Computed values

When MnPaCl6 in No. 162 is calculated with r²SCAN+U+rVV10, the electron mass m* in the basal (ab) plane is 24 m_0 and the electron effective mass along [001] is 2.9 m_0. When Cs3Ba2UTe6 in C2/m is calculated with r²SCAN+rVV10, the me* (10° from [100]) is 1.7 m_0, the electron effective mass me* at 10° from the (001) normal is 8.5 m_0 and the conduction-band effective mass along b is 22 m_0. We ran r²SCAN+rVV10 on Cs2Ag2SeS in No. 11 and found that its conduction-band effective mass along b is 0.43 m_0, its me* (13° from [100]) is 0.89 m_0 and its electron effective mass me* at 13° from the (001) normal is 1.4 m_0. We ran DFT-r2SCAN on CsBaCuF6 in C2/m and found that its conduction-band effective mass 10° off the bc-plane normal is 47 m_0. We ran DFT-r2SCAN on Zn3Se2S in No. 9 and found that its electron effective mass in a direction tilted 14 degrees from the c axis is 0.15 m_0, its conduction-band effective mass 14° off the bc-plane normal is 0.16 m_0 and its conduction-band effective mass along b is 0.16 m_0. We ran DFT-r2SCAN on Hg2CdO2(SeO4) in No. 2 and found that its me* (7° from [100]) is 0.29 m_0, its conduction-band effective mass at 20° from [01−1] is 0.43 m_0 and its conduction-band effective mass at 18° from [1−1−1] is 0.63 m_0. When GaGeMoO6 in No. 102 is calculated with r²SCAN+U, the electron mass m* in the basal (ab) plane is 1.9 m_0 and the electron effective mass along [001] is 12 m_0. We ran r²SCAN+rVV10 on Tl3BiPu2S6 in C2/m and found that its me* (3° from [100]) is 4.1 m_0, its electron effective mass me* at 3° from the (001) normal is 22 m_0 and its conduction-band effective mass along b is 27 m_0. When MnGa2Br6Cl2 in No. 12 is calculated with r²SCAN+U+rVV10, the conduction-band effective mass 3° off the bc-plane normal is 0.52 m_0, the conduction-band effective mass along b is 0.54 m_0 and the electron effective mass in a direction tilted 3 degrees from the c axis is 0.76 m_0. We ran r²SCAN+rVV10 on PuSbCl6 in R-3 and found that its electron mass m* in the basal (ab) plane is 6.7 m_0 and its electron effective mass along [001] is 5.2 m_0. We ran r²SCAN+rVV10 on AuSCl in No. 2 and found that its electron effective mass m* along a direction tilted 16° from the reciprocal axis b* is 0.16 m_0, its electron effective mass in a direction tilted 18 degrees from the c axis is 0.33 m_0 and its conduction-band effective mass at 20° from [1−1−1] is 2.5 m_0. We ran r²SCAN+rVV10 on K2CaMgBi2 in No. 115 and found that its electron mass m* in the basal (ab) plane is 0.13 m_0 and its electron effective mass along [001] is 0.17 m_0. We ran DFT-r2SCAN on BaCuTiS3 in No. 63 and found that its electron effective mass along [001] is 0.52 m_0, its conduction-band effective mass along a is 1.4 m_0 and its conduction-band effective mass along b is 13 m_0. We ran DFT-r2SCAN on NaAgMgF4 in Imma and found that its conduction-band effective mass along b is 0.60 m_0, its electron effective mass along [001] is 0.66 m_0 and its conduction-band effective mass along a is 0.68 m_0. When Rb3DyCl6 in No. 14 is calculated with r²SCAN+rVV10, the conduction-band effective mass along b is 1.9 m_0, the electron effective mass in a direction tilted 4 degrees from the c axis is 2.8 m_0 and the conduction-band effective mass 4° off the bc-plane normal is 4.2 m_0. When NaPuMo2O8 in No. 82 is calculated with DFT-r2SCAN, the electron mass m* in the basal (ab) plane is 6.6 m_0 and the electron effective mass along [001] is 15 m_0.